{"formula": "monoclinic hafnium oxide", "sg": "P21/c, No. 14", "case": "pair made of carbon replacing oxygen and an oxygen vacancy", "xc": "HSE06", "pairing energy for (C_O–V_O)•••• formed from C_O•• + V_O•• (> 0 is attractive) [eV]": 0.24, "pairing energy for (C_O–V_O)× formed from C_O′′ + V_O•• (> 0 is attractive) [eV]": 2.00, "pairing energy for (C_O–V_O)′ formed from C_O′′ + V_O• (> 0 is attractive) [eV]": 1.10, "pairing energy for (C_O–V_O)′′ formed from C_O′′ + V_O× (> 0 is attractive) [eV]": 0.29}
{"formula": "cubic diamond (carbon)", "case": "pair made of a substitutional beryllium atom and a substitutional tin atom", "xc": "r2SCAN", "pairing energy for (Be_C–Sn_C)• formed from Be_C• + Sn_C× (> 0 is attractive) [eV]": 5.77, "pairing energy for (Be_C–Sn_C)× formed from Be_C× + Sn_C× (> 0 is attractive) [eV]": 5.43, "pairing energy for (Be_C–Sn_C)′ formed from Be_C′ + Sn_C× (> 0 is attractive) [eV]": 1.79, "pairing energy for (Be_C–Sn_C)′′ formed from Be_C′′ + Sn_C× (> 0 is attractive) [eV]": -1.18}
{"formula": "4H-silicon carbide", "case": "pair made of nitrogen replacing carbon and a hydrogen interstitial", "xc": "HSE06", "pairing energy for (N_C–H_i)•• formed from N_C• + H_i• (> 0 is attractive) [eV]": -0.44, "pairing energy for (N_C–H_i)× formed from N_C• + H_i′ (> 0 is attractive) [eV]": 0.74}
{"formula": "low quartz (silica)", "case": "pair made of magnesium replacing silicon and a fluorine interstitial", "xc": "PBE0", "remark": "Mg_Si–F_i(-1) can rearrange into a lower defect; Mg_Si–F_i can rearrange into a lower defect; the host may rearrange around Mg_Si(0); F_i can rearrange into a lower defect", "pairing energy for (Mg_Si–F_i)′ formed from Mg_Si× + F_i′ (> 0 is attractive) [eV]": 1.58}
{"formula": "cubic calcium fluoride", "case": "pair made of yttrium replacing calcium and yttrium replacing calcium", "xc": "HSE06", "remark": "the host may rearrange around Y_Ca–Y_Ca(0); the host may rearrange around Y_Ca(-1)", "pairing energy for (Y_Ca–Y_Ca)× formed from Y_Ca′ + Y_Ca• (> 0 is attractive) [eV]": 0.95}
{"formula": "A-type lanthanum oxide", "case": "pair made of a hydrogen interstitial and a hydrogen interstitial", "xc": "r2SCAN", "pairing energy for (H_i–H_i)•• formed from H_i• + H_i• (> 0 is attractive) [eV]": 0.12, "pairing energy for (H_i–H_i)× formed from H_i′ + H_i• (> 0 is attractive) [eV]": 0.70, "pairing energy for (H_i–H_i)′′ formed from H_i′ + H_i′ (> 0 is attractive) [eV]": -0.10}
{"formula": "α-alumina", "case": "pair made of carbon replacing aluminum and hafnium replacing aluminum", "xc": "HSE06", "pairing energy for (C_Al–Hf_Al)•• formed from C_Al• + Hf_Al• (> 0 is attractive) [eV]": 0.72}
{"formula": "beta-Ga2O3", "sg": "C2/m", "case": "F on O's site next to N on O's site", "xc": "HSE06", "pairing energy for E_F = E_v + E_g/2 (> 0 is attractive) [eV]": 0.34, "pairing energy for n-type limit, E_F = E_c (> 0 is attractive) [eV]": 0.73, "pairing energy for neutral pair from neutral constituents (> 0 is attractive) [eV]": 2.44}
{"formula": "zinc blende SiGe", "case": "pair made of a fluorine interstitial and a fluorine interstitial, an ordered alloy", "xc": "HSE06", "remark": "F_i–F_i(0) can rearrange into a lower defect; F_i(+1) can rearrange into a lower defect; F_i can rearrange into a lower defect", "pairing energy for p-type limit, E_F = E_v (> 0 is attractive) [eV]": 0.41}
{"formula": "beta-Si3N4", "sg": "P63/m", "case": "vacancy of Si next to interstitial O", "xc": "HSE06", "remark": "v_Si–O_i(0) can rearrange into a lower defect; v_Si–O_i can rearrange into a lower defect; v_Si can rearrange into a lower defect", "pairing energy for (V_Si–O_i)× formed from V_Si× + O_i× (> 0 is attractive) [eV]": 2.57}
{"formula": "ZnO (zinc oxide)", "case": "pair made of magnesium replacing zinc and sodium replacing zinc", "xc": "PBE0", "remark": "a level of Na_Zn may be missing", "pairing energy for (Mg_Zn–Na_Zn)′ formed from Mg_Zn× + Na_Zn′ (> 0 is attractive) [eV]": -0.01}
{"formula": "baddeleyite (zirconia)", "case": "pair made of gallium replacing zirconium and silicon replacing zirconium", "xc": "HSE06", "remark": "the host may rearrange around Ga_Zr–Si_Zr(+2); the host may rearrange around Ga_Zr(+1); a level of Ga_Zr–Si_Zr may be missing", "pairing energy for (Ga_Zr–Si_Zr)•• formed from Ga_Zr• + Si_Zr• (> 0 is attractive) [eV]": 0.65}
{"formula": "zinc-blende GaP", "sg": "F-43m", "case": "Cd on Ga's site next to Mg on Ga's site", "xc": "r2SCAN", "pairing energy for (Cd_Ga–Mg_Ga)′′ formed from Cd_Ga′ + Mg_Ga′ (> 0 is attractive) [eV]": -0.35}
{"formula": "zinc-blende InP", "sg": "F-43m", "case": "Se on P's site next to a vacancy of P", "xc": "r2SCAN", "remark": "the host may rearrange around Se_P–v_P(0)", "pairing energy for (Se_P–V_P)× formed from Se_P• + V_P′ (> 0 is attractive) [eV]": 0.43}
{"formula": "GaN (gallium nitride)", "case": "pair made of aluminum replacing gallium and a gallium vacancy", "xc": "r2SCAN", "pairing energy for (Al_Ga–V_Ga)• formed from Al_Ga× + V_Ga• (> 0 is attractive) [eV]": -0.01, "pairing energy for (Al_Ga–V_Ga)× formed from Al_Ga× + V_Ga× (> 0 is attractive) [eV]": 0.01, "pairing energy for (Al_Ga–V_Ga)′ formed from Al_Ga× + V_Ga′ (> 0 is attractive) [eV]": 0.06, "pairing energy for (Al_Ga–V_Ga)′′ formed from Al_Ga× + V_Ga′′ (> 0 is attractive) [eV]": 0.08, "pairing energy for (Al_Ga–V_Ga)′′′ formed from Al_Ga× + V_Ga′′′ (> 0 is attractive) [eV]": 0.07}
{"formula": "ZrSiO4", "sg": "I41/amd", "case": "F on O's site next to P on Si's site", "xc": "HSE06", "pairing energy for p-type limit, E_F = E_v (> 0 is attractive) [eV]": -1.16, "pairing energy for E_F = E_v + E_g/2 (> 0 is attractive) [eV]": -1.16, "pairing energy for neutral pair from neutral constituents (> 0 is attractive) [eV]": 2.86}
{"formula": "anatase titanium dioxide", "case": "pair made of nitrogen replacing oxygen and nitrogen replacing oxygen", "xc": "HSE06", "remark": "a level of N_O–N_O may be missing", "pairing energy for E_F = E_v + E_g/2 (> 0 is attractive) [eV]": 2.37, "pairing energy for n-type limit, E_F = E_c (> 0 is attractive) [eV]": -0.07, "pairing energy for neutral pair from neutral constituents (> 0 is attractive) [eV]": 1.70}
{"formula": "C-type yttrium oxide", "case": "pair made of nitrogen replacing oxygen and an oxygen vacancy", "xc": "HSE06", "pairing energy for (N_O–V_O)•••• formed from N_O•• + V_O•• (> 0 is attractive) [eV]": -0.51, "pairing energy for (N_O–V_O)•• formed from N_O× + V_O•• (> 0 is attractive) [eV]": 0.17, "pairing energy for (N_O–V_O)• formed from N_O′ + V_O•• (> 0 is attractive) [eV]": 0.93, "pairing energy for (N_O–V_O)× formed from N_O′ + V_O• (> 0 is attractive) [eV]": 0.45, "pairing energy for (N_O–V_O)′ formed from N_O′ + V_O× (> 0 is attractive) [eV]": 0.09, "pairing energy for (N_O–V_O)′′ formed from N_O′ + V_O′ (> 0 is attractive) [eV]": -0.13}
{"formula": "Ge (germanium)", "case": "pair made of a substitutional nitrogen atom and a fluorine interstitial", "xc": "HSE06", "pairing energy for p-type limit, E_F = E_v (> 0 is attractive) [eV]": 1.06, "pairing energy for E_F = E_v + E_g/2 (> 0 is attractive) [eV]": 1.23, "pairing energy for n-type limit, E_F = E_c (> 0 is attractive) [eV]": 0.49, "pairing energy for neutral pair from neutral constituents (> 0 is attractive) [eV]": 1.61}
{"formula": "ZnTe", "sg": "F-43m", "case": "P on Te's site next to a vacancy of Zn", "xc": "HSE06", "remark": "the host may rearrange around P_Te–v_Zn(+1); P_Te–v_Zn can rearrange into a lower defect", "pairing energy for p-type limit, E_F = E_v (> 0 is attractive) [eV]": 1.07}
{"formula": "alpha-tin monoxide", "sg": "P4/nmm, No. 129", "case": "pair made of gallium replacing tin and nitrogen replacing oxygen", "xc": "HSE06", "pairing energy for p-type limit, E_F = E_v (> 0 is attractive) [eV]": 0.49, "pairing energy for E_F = E_v + E_g/2 (> 0 is attractive) [eV]": 0.27, "pairing energy for n-type limit, E_F = E_c (> 0 is attractive) [eV]": -0.30, "pairing energy for neutral pair from neutral constituents (> 0 is attractive) [eV]": 0.65}
{"formula": "GaAs (gallium arsenide)", "case": "pair made of selenium replacing arsenic and a gallium vacancy", "xc": "HSE06", "remark": "v_Ga can rearrange into a lower defect", "pairing energy for p-type limit, E_F = E_v (> 0 is attractive) [eV]": 0.69, "pairing energy for E_F = E_v + E_g/2 (> 0 is attractive) [eV]": 1.37, "pairing energy for n-type limit, E_F = E_c (> 0 is attractive) [eV]": 1.39, "pairing energy for neutral pair from neutral constituents (> 0 is attractive) [eV]": 2.03}
{"formula": "InGaZnO4 (IGZO)", "sg": "P2/m, No. 10", "case": "pair made of nitrogen replacing oxygen and a gallium vacancy, an ordered alloy", "xc": "HSE06", "remark": "the host may rearrange around N_O–v_Ga(+2); the host may rearrange around N_O(+2); the host may rearrange around v_Ga(0); v_Ga can rearrange into a lower defect", "pairing energy for (N_O–V_Ga)•• formed from N_O•• + V_Ga× (> 0 is attractive) [eV]": 6.02}
{"formula": "bixbyite indium oxide", "sg": "Ia-3, No. 206", "case": "pair made of aluminum replacing indium and tungsten replacing indium", "xc": "HSE06", "pairing energy for Fermi level at the host's own trapped hole's level (> 0 is attractive) [eV]": -0.12, "pairing energy for E_F = E_v + E_g/2 (> 0 is attractive) [eV]": 0.18, "pairing energy for n-type limit, E_F = E_c (> 0 is attractive) [eV]": 0.18, "pairing energy for neutral pair from neutral constituents (> 0 is attractive) [eV]": 0.18}
{"formula": "AlN (aluminum nitride)", "case": "pair made of carbon replacing nitrogen and a hydrogen interstitial", "xc": "HSE06", "remark": "C_N–H_i(+4) may not be converged", "pairing energy for (C_N–H_i)•••• formed from C_N••• + H_i• (> 0 is attractive) [eV]": 0.27}
{"formula": "CdTe (cadmium telluride)", "case": "pair made of silver replacing cadmium and gallium replacing cadmium", "xc": "HSE06", "pairing energy for (Ag_Cd–Ga_Cd)× formed from Ag_Cd′ + Ga_Cd• (> 0 is attractive) [eV]": 0.33}
{"formula": "bromellite (beryllium oxide)", "case": "pair made of a beryllium vacancy and a beryllium vacancy", "xc": "r2SCAN", "remark": "v_Be–v_Be can rearrange into a lower defect", "pairing energy for (V_Be–V_Be)× formed from V_Be× + V_Be× (> 0 is attractive) [eV]": 0.41, "pairing energy for (V_Be–V_Be)′ formed from V_Be′ + V_Be× (> 0 is attractive) [eV]": 0.46, "pairing energy for (V_Be–V_Be)′′ formed from V_Be′ + V_Be′ (> 0 is attractive) [eV]": -0.14}
{"formula": "rutile tin dioxide", "case": "pair made of antimony replacing tin and zinc replacing tin", "xc": "HSE06", "pairing energy for (Sb_Sn–Zn_Sn)•• formed from Sb_Sn• + Zn_Sn• (> 0 is attractive) [eV]": -0.21, "pairing energy for (Sb_Sn–Zn_Sn)• formed from Sb_Sn• + Zn_Sn× (> 0 is attractive) [eV]": 0.22, "pairing energy for (Sb_Sn–Zn_Sn)× formed from Sb_Sn• + Zn_Sn′ (> 0 is attractive) [eV]": 0.73, "pairing energy for (Sb_Sn–Zn_Sn)′ formed from Sb_Sn• + Zn_Sn′′ (> 0 is attractive) [eV]": 1.01}
{"formula": "2H-molybdenum disulfide", "sg": "P63/mmc, No. 194", "case": "pair made of carbon replacing sulfur and chlorine replacing sulfur", "xc": "HSE06", "pairing energy for p-type limit, E_F = E_v (> 0 is attractive) [eV]": 0.10, "pairing energy for E_F = E_v + E_g/2 (> 0 is attractive) [eV]": 0.66, "pairing energy for n-type limit, E_F = E_c (> 0 is attractive) [eV]": 0.80, "pairing energy for neutral pair from neutral constituents (> 0 is attractive) [eV]": 0.92}
{"formula": "Si (silicon)", "case": "pair made of a substitutional phosphorus atom and a nickel interstitial", "xc": "HSE06", "pairing energy for (P_Si–Ni_i)• formed from P_Si• + Ni_i× (> 0 is attractive) [eV]": -0.04, "pairing energy for (P_Si–Ni_i)× formed from P_Si• + Ni_i× + e⁻ (> 0 is attractive) [eV]": -0.01}
{"formula": "HfZrO4 (HZO)", "sg": "Pc, No. 7", "case": "pair made of tantalum replacing hafnium and yttrium replacing hafnium, an ordered alloy", "xc": "HSE06", "remark": "the host may rearrange around Y_Hf(+1)", "pairing energy for Fermi level at the host's own trapped hole's level (> 0 is attractive) [eV]": -0.08}
{"formula": "BN", "sg": "F-43m", "case": "C on N's site next to a vacancy of B", "xc": "PBE0", "remark": "C_N–v_B(-3) may not be converged; C_N–v_B can rearrange into a lower defect", "pairing energy for (C_N–V_B)′′′ formed from C_N′ + V_B′′ (> 0 is attractive) [eV]": -0.84}